We ran r2SCAN on palmierite-type Ba3Nb2O8 in R-3m, No. 166 and found that its unit cell volume (hexagonal axes) is 679.8 Å³ and its number of atoms in the cell is 39.
When Sr2CaRh in Cmcm, No. 63 is calculated with LDA, the unit cell volume (16 atoms) is 504.0 Å³.